Calculated properties

monoclinic Li$_2$Fe$_2$Cl$_7$ (C2/m) by r²SCAN+U+rVV10 shifted to the HSE06 gap -> theoretical onset above band gap 0.00 eV, onset of direct absorption at 10 per μm 1.09 eV, direct absorption at 589 nm 0.00 per μm
triclinic Cr$_4$OF$_{11}$ (P1) by r²SCAN+U shifted to the HSE06 gap -> theoretical onset above band gap 0.04 eV, onset of direct absorption at 10 per μm 3.03 eV, direct absorption at 589 nm 0.00 per μm, efficiency of an ideal solar cell 0.5 μm thick by direct absorption 5.6 %
monoclinic Ca$_2$PtPuO$_6$ (C2/m) by r²SCAN shifted to the HSE06 gap -> theoretical onset above band gap 0.12 eV, onset of direct absorption at 10 per μm 1.76 eV, direct absorption at 589 nm 16 per μm, efficiency of an ideal solar cell 0.5 μm thick by direct absorption 26.4 %
Cu2CdGeTe2S2 (Fmm2) by r²SCAN shifted to the HSE06 gap -> theoretical onset above band gap 0.15 eV, onset of direct absorption at 10 per μm 1.59 eV, direct absorption at 589 nm 19 per μm, efficiency of an ideal solar cell 0.5 μm thick by direct absorption 23.1 %
Bi2AlK3 (Ibam) by r²SCAN shifted to the HSE06 gap + spin-orbit coupling -> theoretical onset above band gap 0.20 eV, onset of direct absorption at 10 per μm 1.43 eV, direct absorption at 589 nm 23 per μm, efficiency of an ideal solar cell 0.5 μm thick by direct absorption 14.7 %
triclinic Zn$_2$FeWO$_6$ (P1) by r²SCAN+U shifted to the HSE06 gap -> theoretical onset above band gap 0.14 eV, onset of direct absorption at 10 per μm 3.47 eV, direct absorption at 589 nm 0.43 per μm, efficiency of an ideal solar cell 0.5 μm thick by direct absorption 17.1 %
monoclinic CsSbSiS$_4$ (P2$_1$/m) by r²SCAN+rVV10 shifted to the HSE06 gap -> theoretical onset above band gap 0.16 eV, onset of direct absorption at 10 per μm 3.17 eV, direct absorption at 589 nm 0.00 per μm, efficiency of an ideal solar cell 0.5 μm thick by direct absorption 8.0 %
Cr(O2)F4 (P-1) by r²SCAN+rVV10 shifted to the HSE06 gap -> theoretical onset above band gap 0.00 eV, onset of direct absorption at 10 per μm 0.78 eV, direct absorption at 589 nm 0.00 per μm
Cs2SrPbBr6 (P4/mmm) by r²SCAN shifted to the HSE06 gap + spin-orbit coupling -> theoretical onset above band gap 0.01 eV, onset of direct absorption at 10 per μm 3.34 eV, direct absorption at 589 nm 4.2 per μm, efficiency of an ideal solar cell 0.5 μm thick by direct absorption 24.2 %
Ag2ReCl6 (R-3) by r²SCAN+rVV10 shifted to the HSE06 gap -> theoretical onset above band gap 0.25 eV, onset of direct absorption at 10 per μm 2.98 eV, direct absorption at 589 nm 0.00 per μm, efficiency of an ideal solar cell 0.5 μm thick by direct absorption 6.9 %
trigonal YGaIrO$_6$ (P$\bar{3}$1c) by r²SCAN shifted to the HSE06 gap -> theoretical onset above band gap 0.27 eV, onset of direct absorption at 10 per μm 2.16 eV, direct absorption at 589 nm 5.4 per μm, efficiency of an ideal solar cell 0.5 μm thick by direct absorption 19.5 %
trigonal KLiCeBr$_6$ (P$\bar{3}$1c) by r²SCAN+rVV10 shifted to the HSE06 gap -> theoretical onset above band gap 0.15 eV, onset of direct absorption at 10 per μm 2.86 eV, direct absorption at 589 nm 0.00 per μm, efficiency of an ideal solar cell 0.5 μm thick by direct absorption 7.2 %
monoclinic Rb$_2$Ag$_2$PuSe$_4$ (C2/m) by r²SCAN+rVV10 shifted to the HSE06 gap -> theoretical onset above band gap 0.40 eV, onset of direct absorption at 10 per μm 1.22 eV, direct absorption at 589 nm 6.1 per μm, efficiency of an ideal solar cell 0.5 μm thick by direct absorption 18.8 %
rhombohedral K$_4$RuH$_6$ (R$\bar{3}$c) by r²SCAN shifted to the HSE06 gap -> theoretical onset above band gap 0.68 eV, onset of direct absorption at 10 per μm 4.65 eV, direct absorption at 589 nm 0.00 per μm, efficiency of an ideal solar cell 0.5 μm thick by direct absorption 5.3 %
monoclinic CsMnICl$_6$ (C2) by r²SCAN+U+rVV10 shifted to the HSE06 gap -> theoretical onset above band gap 0.01 eV, onset of direct absorption at 10 per μm 2.03 eV, direct absorption at 589 nm 11 per μm, efficiency of an ideal solar cell 0.5 μm thick by direct absorption 31.5 %
tetragonal Ba$_4$UTi$_3$O$_{12}$ (I4/mmm) by r²SCAN+U shifted to the HSE06 gap -> theoretical onset above band gap 0.28 eV, direct absorption at 589 nm 9.8 per μm, efficiency of an ideal solar cell 0.5 μm thick by direct absorption 22.4 %